DFT results

## MgHgC4N4S4 (I-4)
DFT (r2SCAN) results
unit cell volume: 570.3 Å³
number of atoms in the cell: 28

## Y5Zn2Te (I4/mcm)
DFT (r2SCAN) results
cell volume (Z = 4): 843.8 Å³
volume per atom: 26.37 Å³

## Na3LiC4O8 (P-1, #2)
r2SCAN+rVV10 results
conventional cell volume (32 atoms): 344.3 Å³

## AgS (F-43m, #216)
DFT-PBEsol results
unit cell volume (8 atoms): 173.9 Å³
volume per atom: 21.74 Å³

## LuTaO4 (P21)
DFT-PBEsol results
volume of the conventional unit cell: 137.5 Å³
number of formula units Z: 2
volume per atom: 11.46 Å³

## Zn3S2Te (I-4m2, #119)
DFT-PBEsol results
unit cell volume (12 atoms): 262.4 Å³

## Ga4In2As3Sb3 (P3m1, #156)
r2SCANh results
cell volume V (12 atoms): 329.2 Å³

## Pt16WY15P16 (Fmm2, #42)
DFT (r2SCAN) results
volume of the conventional unit cell: 3594 Å³
number of formula units Z: 4

## LiAgPbF6 (P312)
DFT (r2SCAN) results
unit cell volume (9 atoms): 127.2 Å³
volume per atom: 14.13 Å³

## Ag2SbPS6 (Cm)
PBE+D3(BJ) results
unit-cell volume: 428.3 Å³
number of formula units Z: 2

## CuO (P6222, #180)
DFT (r2SCAN) results
unit cell volume (Z = 3): 58.50 Å³

## CaLa2SnO6 (R3)
DFT (r2SCAN) results
cell volume V (hexagonal axes): 435.9 Å³
number of atoms in the cell: 30
volume per atom: 14.53 Å³

## ZrPt6Zn5 (Cmmm)
DFT (r2SCAN) results
unit cell volume (24 atoms): 357.0 Å³

## Mo4WRu3 (I4/mmm)
DFT-PBEsol results
unit-cell volume (16 atoms): 236.7 Å³
volume per atom: 14.80 Å³

## Co4FeTi (F-43m, #216)
DFT-PBEsol results
remark: doubtful
cell volume V: 275.8 Å³
number of atoms in the cell: 24

## La4CsSb3Se2 (R3m, #160)
hybrid DFT (HSE06) results
volume of the conventional unit cell (hexagonal axes, 30 atoms): 1075 Å³
volume per atom: 35.84 Å³

## AlNiLa2O6 (P4/mmm, #123)
DFT-PBEsol results
cell volume: 107.7 Å³
number of formula units Z: 1

## CoMo (Pmma, #51)
mBEEF results
volume of the conventional unit cell: 49.65 Å³
number of atoms in the cell: 4

## IrSr2O4 (I4/mmm, #139)
DFT-PBEsol results
unit cell volume: 191.9 Å³
number of formula units Z: 2

## MnS2 (Pnnm, #58)
DFT (r2SCAN) results
unit-cell volume: 104.5 Å³
number of formula units Z: 2

## SnGe5N8 (R-3m, #166)
DFT-PBE results
unit cell volume (hexagonal axes): 455.0 Å³
number of formula units Z: 3
volume per atom: 10.83 Å³

## NiIrHf (P21/m, #11)
r2SCAN+rVV10 results
cell volume V (Z = 2): 92.59 Å³

## CoB (P63/mmc, #194)
MACE-MPA-0 (machine-learned potential) results
unit cell volume: 32.62 Å³
number of atoms in the cell: 4

## PtCs3O3I (P63/m, #176)
DFT (r2SCAN) results
conventional cell volume: 509.0 Å³
number of atoms in the cell: 16

## Rh4CaSi3 (P4/mmm, #123)
DFT (r2SCAN) results
volume of the unit cell: 125.9 Å³
number of formula units Z: 1
volume per atom: 15.74 Å³

## SnIn4Ag15 (P4/mmm, #123)
DFT (r2SCAN) results
conventional cell volume (20 atoms): 369.0 Å³

## AlLaO (P4/nmm, #129)
OFR2 results
cell volume (6 atoms): 132.1 Å³

## Rb2KAs (P63/mmc)
DFT (r2SCAN) results
unit cell volume (8 atoms): 325.5 Å³

## CaLaIrNi (Amm2)
DFT-PBEsol results
unit cell volume (Z = 2): 176.5 Å³
volume per atom: 22.06 Å³

## NbLi3O4 (I-42m, #121)
DFT (r2SCAN) results
cell volume V: 181.1 Å³
number of atoms in the cell: 16

## Al3GaO6 (R3, #146)
DFT (r2SCAN) results
unit-cell volume (hexagonal axes): 263.4 Å³
number of formula units Z: 3

## Ga4InP2As3 (R3m, #160)
hybrid DFT (HSE06) results
unit cell volume (hexagonal axes): 688.9 Å³
number of formula units Z: 3
volume per atom: 22.96 Å³